Simulation summary

Sr₂FeSbO₆ in P1̄, triclinic, 121Sb Mössbauer spectrum; DFT (r2SCAN); Sb isomer shift relative to InSb 8.13 mm/s; Mössbauer quadrupole coupling of antimony -0.25 mm/s; V_zz(Sb) 0.57 ×10²¹ V/m²; EFG asymmetry (Sb) 0.36
RhPdPtSb in P4/nmm, tetragonal, 121Sb Mössbauer spectrum; DFT (r2SCAN); Sb isomer shift relative to InSb 2.59 mm/s; Mössbauer quadrupole coupling of antimony 0.25 mm/s; V_zz(Sb) -0.58 ×10²¹ V/m²; EFG asymmetry (Sb) 0.00
Sr₂Pd₃Sb₂ in P2₁/c, monoclinic, 121Sb Mössbauer spectrum; r2SCAN+rVV10; Sb isomer shift relative to InSb 1.42 mm/s; Mössbauer quadrupole coupling of antimony -10.34 mm/s; V_zz(Sb) 23.6 ×10²¹ V/m²; EFG asymmetry (Sb) 0.30
Cs3SbBr6 in P42/m, 121Sb Mössbauer spectrum; r2SCAN+rVV10; Sb isomer shift relative to InSb -9.83 mm/s; Mössbauer quadrupole coupling of antimony 0.98 mm/s; V_zz(Sb) -2.23 ×10²¹ V/m²; EFG asymmetry (Sb) 0.06
La₃YSb₂ in Ibam, orthorhombic, 121Sb Mössbauer spectrum; r2SCAN+rVV10; Sb isomer shift relative to InSb 1.49 mm/s; Mössbauer quadrupole coupling of antimony -1.65 mm/s; V_zz(Sb) 3.77 ×10²¹ V/m²; EFG asymmetry (Sb) 0.13
SrCo₄Sb₁₂ in Im3̄, cubic, 121Sb Mössbauer spectrum; DFT (r2SCAN); Sb isomer shift relative to InSb -0.87 mm/s; Mössbauer quadrupole coupling of antimony 6.43 mm/s; V_zz(Sb) -14.7 ×10²¹ V/m²; EFG asymmetry (Sb) 0.47
Mn₃Pt₁₂Sb in P4/mmm, tetragonal, 121Sb Mössbauer spectrum; DFT (r2SCAN); Sb isomer shift relative to InSb 0.24 mm/s; Mössbauer quadrupole coupling of antimony -2.04 mm/s; V_zz(Sb) 4.66 ×10²¹ V/m²; EFG asymmetry (Sb) 0.00
Th6PdSb2 in P-62m, 121Sb Mössbauer spectrum; r2SCAN+rVV10; Sb isomer shift relative to InSb 1.42 mm/s; Mössbauer quadrupole coupling of antimony 0.80 mm/s; V_zz(Sb) -1.82 ×10²¹ V/m²; EFG asymmetry (Sb) 0.00
LiBaInSb₂ in I4̄m2, tetragonal, 121Sb Mössbauer spectrum; r2SCAN+rVV10; Sb isomer shift relative to InSb 0.20 mm/s; Mössbauer quadrupole coupling of antimony 10.86 mm/s; V_zz(Sb) -24.8 ×10²¹ V/m²; EFG asymmetry (Sb) 0.20
La12Co5Sb in Immm, 121Sb Mössbauer spectrum; DFT (r2SCAN); Sb isomer shift relative to InSb 1.06 mm/s; Mössbauer quadrupole coupling of antimony 2.31 mm/s; V_zz(Sb) -5.26 ×10²¹ V/m²; EFG asymmetry (Sb) 0.03
BaAg₂SnSb₂ in P3̄m1, trigonal, 121Sb Mössbauer spectrum; r2SCAN+rVV10; Sb isomer shift relative to InSb 0.07 mm/s; Mössbauer quadrupole coupling of antimony 2.79 mm/s; V_zz(Sb) -6.37 ×10²¹ V/m²; EFG asymmetry (Sb) 0.00
La₄Bi₂SbN₂ in C2/m, monoclinic, 121Sb Mössbauer spectrum; r2SCAN+rVV10; Sb isomer shift relative to InSb -0.67 mm/s; Mössbauer quadrupole coupling of antimony -23.40 mm/s; V_zz(Sb) 53.4 ×10²¹ V/m²; EFG asymmetry (Sb) 0.07
HfNb₂Sb in Cmcm, orthorhombic, 121Sb Mössbauer spectrum; DFT (r2SCAN); Sb isomer shift relative to InSb 2.52 mm/s; Mössbauer quadrupole coupling of antimony 0.95 mm/s; V_zz(Sb) -2.16 ×10²¹ V/m²; EFG asymmetry (Sb) 0.89
Sb2O2Se in I4/mmm, 121Sb Mössbauer spectrum; DFT (r2SCAN); Sb isomer shift relative to InSb -8.36 mm/s; Mössbauer quadrupole coupling of antimony 3.65 mm/s; V_zz(Sb) -8.34 ×10²¹ V/m²; EFG asymmetry (Sb) 0.00
SrBiSbO₆ in P3̄1c, trigonal, 121Sb Mössbauer spectrum; DFT (r2SCAN); Sb isomer shift relative to InSb 7.86 mm/s; Mössbauer quadrupole coupling of antimony -1.37 mm/s; V_zz(Sb) 3.13 ×10²¹ V/m²; EFG asymmetry (Sb) 0.00
Ni₉GaSb₂ in P4/mmm, tetragonal, 121Sb Mössbauer spectrum; DFT (r2SCAN); Sb isomer shift relative to InSb 2.90 mm/s; Mössbauer quadrupole coupling of antimony -0.77 mm/s; V_zz(Sb) 1.76 ×10²¹ V/m²; EFG asymmetry (Sb) 0.00
Au₂Sb in Cmcm, orthorhombic, 121Sb Mössbauer spectrum; DFT (r2SCAN); Sb isomer shift relative to InSb -2.00 mm/s; Mössbauer quadrupole coupling of antimony 2.86 mm/s; V_zz(Sb) -6.52 ×10²¹ V/m²; EFG asymmetry (Sb) 0.39
RhGaSb in F4̄3m, cubic, 121Sb Mössbauer spectrum; DFT (r2SCAN); Sb isomer shift relative to InSb 0.63 mm/s; Mössbauer quadrupole coupling of antimony 0.00 mm/s
SrZrSb₂ in R3̄m, rhombohedral, 121Sb Mössbauer spectrum; r2SCAN+rVV10; Sb isomer shift relative to InSb 1.12 mm/s; Mössbauer quadrupole coupling of antimony 1.48 mm/s; V_zz(Sb) -3.38 ×10²¹ V/m²; EFG asymmetry (Sb) 0.00